Simulation summary

hexagonal V₄SiC₂ (P6₃/mmc, hexagonal); DFT (r2SCAN); volume of the unit cell (Z = 2) 153.4 Å³
Au4InSn (R3); DFT (PBEsol); conventional cell volume (hexagonal axes, Z = 3) 349.1 Å³; volume per atom 19.39 Å³
tetragonal V-W-Al compound V₄WAl (P4/mmm, tetragonal); DFT (r2SCAN); cell volume (6 atoms) 83.77 Å³; volume per atom 13.96 Å³
Au7Be (C2/m); DFT (r2SCAN); unit cell volume 266.4 Å³; number of formula units Z 2
tetragonal Ba-Mg-Au compound BaMgAu (P4/nmm, tetragonal); DFT (r2SCAN); cell volume (6 atoms) 184.3 Å³
AgCuBr2 (P3m1); DFT (PBEsol); unit-cell volume 100.4 Å³; number of formula units Z 1
HfO2 (Pca21); DFT (r2SCAN); cell volume V 133.5 Å³; number of formula units Z 4
GeTe (R-3m); HSEsol; cell volume V (hexagonal axes, 12 atoms) 344.9 Å³